Computed values

- yttrium monoantimonide (space group Fm$\bar{3}$m), on the lattice of ScSb: PET-OMAD-S (machine-learned potential) (remark: without LO-TO splitting) ω$_{max}$(Γ) 215 cm⁻¹
- BeZnSe2 (space group R3m): PET-OMAD-S (machine-learned potential) average volume per atom 20 Å³ per atom
- NaBaIrH6 (space group F-43m): r2SCAN highest piezoelectric coupling k² for thickness-longitudinal vibration 6.9 %, maximum longitudinal piezoelectric coefficient d$_{33}$ 22.5 pC/N, e$_{33}$,max 0.57 C/m², largest thin-film transverse piezoelectric coefficient e31,f 0.68 C/m², highest longitudinal piezoelectric g constant 221.6 mV m/N, max. harvester FoM e$_{31}$,f²/ε 5.2 GPa
- ringwoodite (dimagnesium silicate): PBEsol softest optical mode frequency at q = 0 (negative if unstable) 201.9 cm⁻¹, average lattice thermal conductivity at 300 K 31.34 W/mK, average lattice thermal conductivity of the isotopically pure crystal at 300 K 32.27 W/mK [measured: Mg2SiO4 (forsterite, Pnma): thermal conductivity = 3.3 W/(m K) (ceramic)]